{"formula": "cubic Co24Pt5", "sg": "I-43m, No. 217", "xc": "DFT-r2SCAN", "unit-cell volume (58 atoms) [Å³]": 674.5}
{"formula": "delafossite-type CuTaN2", "xc": "DFT-r2SCAN", "unit-cell volume (hexagonal axes) [Å³]": 148.4, "number of formula units Z": 3}
{"formula": "orthorhombic NaBa2O", "sg": "Cmme, No. 67", "xc": "DFT-PBE", "unit-cell volume [Å³]": 712.6, "number of formula units Z": 4}
{"formula": "monoclinic Au5Sb", "sg": "C2/m, No. 12", "xc": "DFT-r2SCAN", "unit-cell volume (12 atoms) [Å³]": 225.7}
{"formula": "tetragonal Ge5Si", "sg": "I-4m2, No. 119", "xc": "DFT-r2SCAN", "unit-cell volume (Z = 2) [Å³]": 267.7}
{"formula": "CaMg3Ti4O12", "sg": "Im-3", "xc": "r²SCAN+U", "unit-cell volume (Z = 2) [Å³]": 412.4}
{"formula": "K3ScH5F", "sg": "P1", "xc": "r²SCAN+rVV10", "unit-cell volume (10 atoms) [Å³]": 175.5}
{"formula": "tetragonal Sr2Mg2SiGe", "sg": "P4mm, No. 99", "xc": "DFT-PBEsol", "unit-cell volume [Å³]": 152.1, "number of formula units Z": 1, "volume per atom [Å³]": 25.35}
{"formula": "tetragonal Li4Al3GaSe8", "sg": "I-4m2, No. 119", "xc": "DFT-PBEsol", "unit-cell volume [Å³]": 725.4, "number of formula units Z": 2, "volume per atom [Å³]": 22.67}
{"formula": "monoclinic SbGaSe2Te", "sg": "Cm, No. 8", "xc": "PBE+D3(BJ)", "unit-cell volume [Å³]": 510.5, "number of atoms in the cell": 20}
{"formula": "hexagonal RaPtSb", "sg": "P-6m2, No. 187", "xc": "DFT-PBEsol", "unit-cell volume (Z = 1) [Å³]": 90.81}
{"formula": "monoclinic HfNbSi2O8", "sg": "P2, No. 3", "xc": "PET-OMAD-S (machine-learned potential)", "unit-cell volume (12 atoms) [Å³]": 128.6, "volume per atom [Å³]": 10.72}
{"formula": "orthorhombic DyNiGa4", "sg": "Cmcm, No. 63", "xc": "DFT-r2SCAN", "unit-cell volume (24 atoms) [Å³]": 400.6}
{"formula": "triclinic RbAlBr6", "sg": "P1, No. 1", "xc": "DFT-PBEsol", "unit-cell volume (8 atoms) [Å³]": 305.0}
{"formula": "rhombohedral KLaSe2", "sg": "R-3m, No. 166", "xc": "DFT-r2SCAN", "unit-cell volume (hexagonal axes, 12 atoms) [Å³]": 389.4}
{"formula": "tetragonal La2CoO4", "sg": "I4/mmm, No. 139", "xc": "CHGNet 0.3.0 (machine-learned potential)", "unit-cell volume [Å³]": 204.7, "number of formula units Z": 2, "volume per atom [Å³]": 14.62}
{"formula": "tetragonal KRbMg2Bi2", "sg": "P4mm, No. 99", "xc": "DFT-PBEsol", "unit-cell volume [Å³]": 204.6, "number of formula units Z": 1}
{"formula": "Ba11Sb10", "sg": "Immm", "xc": "r²SCAN+rVV10", "unit-cell volume [Å³]": 3296, "number of formula units Z": 4}
{"formula": "hexagonal W3NbC4", "sg": "P-6m2, No. 187", "xc": "DFT-PBEsol", "unit-cell volume [Å³]": 84.16, "number of atoms in the cell": 8, "volume per atom [Å³]": 10.52}
{"formula": "SrPbF6", "sg": "R-3", "xc": "DFT-r2SCAN", "unit-cell volume (hexagonal axes, 24 atoms) [Å³]": 325.0, "volume per atom [Å³]": 13.54}
{"formula": "InAlSb2", "sg": "I-42d", "xc": "PET-OMat-S (machine-learned potential)", "unit-cell volume (16 atoms) [Å³]": 530.7}
{"formula": "Ba3Pd3Zn3AlSi2", "sg": "Cm", "xc": "DFT-HSE06", "unit-cell volume (24 atoms) [Å³]": 582.1, "volume per atom [Å³]": 24.25}
{"formula": "LiPdCd2", "sg": "Fm-3m", "xc": "DFT-PBEsol", "unit-cell volume [Å³]": 265.6, "number of formula units Z": 4}
{"formula": "hexagonal Ga2Sn", "sg": "P63/mmc, No. 194", "xc": "DFT-PBEsol", "unit-cell volume [Å³]": 126.0, "number of atoms in the cell": 6, "volume per atom [Å³]": 21.00}
{"formula": "cubic RaNbO3", "sg": "Pm-3m, No. 221", "xc": "DFT-r2SCAN", "unit-cell volume (5 atoms) [Å³]": 71.20, "volume per atom [Å³]": 14.24}
{"formula": "tetragonal Ru2VO6", "sg": "P-421m, No. 113", "xc": "DFT-PBEsol", "unit-cell volume [Å³]": 180.2, "number of atoms in the cell": 18, "volume per atom [Å³]": 10.01}
{"formula": "hexagonal WHfN2", "sg": "P-6m2, No. 187", "xc": "DFT-PBEsol", "unit-cell volume [Å³]": 43.14, "number of atoms in the cell": 4}
{"formula": "tetragonal MgPtIn", "sg": "I4mm, No. 107", "xc": "DFT-PBEsol", "unit-cell volume (Z = 2) [Å³]": 106.0}
{"formula": "orthorhombic BaPtBiSb", "sg": "Cmcm, No. 63", "xc": "r²SCAN+rVV10", "unit-cell volume (Z = 4) [Å³]": 466.1, "volume per atom [Å³]": 29.13}
{"formula": "Ba2PbTe3", "sg": "P-3m1", "xc": "DFT-PBEsol", "unit-cell volume (6 atoms) [Å³]": 233.9}
{"formula": "monoclinic Ga2Al2PSb3", "sg": "Pm, No. 6", "xc": "DFT-PBE", "unit-cell volume (8 atoms) [Å³]": 224.4, "volume per atom [Å³]": 28.05}
{"formula": "orthorhombic Ag2CdSnSe2Te2", "sg": "Fmm2, No. 42", "xc": "r²SCAN+rVV10", "unit-cell volume (Z = 4) [Å³]": 970.6, "volume per atom [Å³]": 30.33}